DFT results

compound  functional  remark  result
amorphous Si69Al25B6 oxide  r2SCAN with HSE06's shift  a learned potential made the glass  calculated Tauc gap 6.820 eV; refractive index at 633 nm 1.492
amorphous Si79B13Al8 oxide  r2SCAN with HSE06's shift  a learned potential made the glass  calculated Tauc gap 7.868 eV; refractive index at 633 nm 1.464
amorphous Ta$_{0.95}$Zr$_{0.05}$O$_{2.475}$  r2SCAN with HSE06's shift  a learned potential made the glass  calculated Tauc gap 4.679 eV; refractive index at 633 nm 2.125
amorphous La$_{2}$O$_{3}$-HfO$_{2}$-Sc$_{2}$O$_{3}$ (32.9 mol% La$_{2}$O$_{3}$ and 10 mol% Sc$_{2}$O$_{3}$, balance HfO$_{2}$)  r2SCAN with HSE06's shift  a learned potential made the glass  calculated Tauc gap 5.393 eV; refractive index at 633 nm 2.060
amorphous HfO$_{2}$-Sc$_{2}$O$_{3}$ (27.4 mol% Sc$_{2}$O$_{3}$, balance HfO$_{2}$)  r2SCAN with HSE06's shift  a learned potential made the glass  calculated Tauc gap 5.38 eV; refractive index at 633 nm 2.102
amorphous Ta$_{2}$O$_{5}$-GeO$_{2}$-WO$_{3}$ (35 mol% WO$_{3}$ and 25 mol% Ta$_{2}$O$_{5}$, balance GeO$_{2}$)  r2SCAN with HSE06's shift  a learned potential made the glass  calculated Tauc gap 4.321 eV; refractive index at 633 nm 1.866
amorphous Si$_{0.86}$Zr$_{0.14}$O$_{x}$N$_{y}$ (N/(N+O) = 0.55)  r2SCAN with HSE06's shift  a learned potential made the glass  calculated Tauc gap 3.940 eV; refractive index at 633 nm 1.927
amorphous Bi40Ti39Pb21 oxide  r2SCAN with HSE06's shift  a learned potential made the glass  calculated Tauc gap 3.56 eV
amorphous Hf50Ti50 oxide  r2SCAN with HSE06's shift  a learned potential made the glass  calculated Tauc gap 4.201 eV; refractive index at 633 nm 2.251
amorphous SiO$_{2}$-Al$_{2}$O$_{3}$-B$_{2}$O$_{3}$ (23 mol% Al$_{2}$O$_{3}$ and 8.6 mol% B$_{2}$O$_{3}$, balance SiO$_{2}$)  r2SCAN with HSE06's shift  a learned potential made the glass  calculated Tauc gap 6.741 eV; refractive index at 633 nm 1.511
amorphous Y$_{2}$O$_{3}$-HfO$_{2}$-ZrO$_{2}$ (36.8 mol% ZrO$_{2}$ and 22.7 mol% Y$_{2}$O$_{3}$, balance HfO$_{2}$)  r2SCAN with HSE06's shift  a learned potential made the glass  calculated Tauc gap 5.270 eV; refractive index at 633 nm 2.078
amorphous Ge$_{21}$Si$_{19}$Te$_{60}$  r2SCAN with HSE06's shift  a learned potential made the glass; this method failed a lab check: Tauc gap, between like materials  calculated Tauc gap 0.775 eV
amorphous Al$_{2}$O$_{3}$-Ta$_{2}$O$_{5}$-HfO$_{2}$ (27.4 mol% Ta$_{2}$O$_{5}$ and 11.3 mol% HfO$_{2}$, balance Al$_{2}$O$_{3}$)  r2SCAN with HSE06's shift  a learned potential made the glass  calculated Tauc gap 5.08 eV; refractive index at 633 nm 1.870
amorphous Ge$_{26}$Se$_{18}$Te$_{56}$  r2SCAN with HSE06's shift  a learned potential made the glass; this method failed a lab check: Tauc gap, between like materials  calculated Tauc gap 0.727 eV
amorphous Si38Y37B25 oxynitride with 30% N  r2SCAN with HSE06's shift  a learned potential made the glass  calculated Tauc gap 4.66 eV; refractive index at 633 nm 1.860
amorphous As30Si14Ge5Se51  r2SCAN with HSE06's shift  a learned potential made the glass; this method failed a lab check: Tauc gap, between like materials  calculated Tauc gap 1.524 eV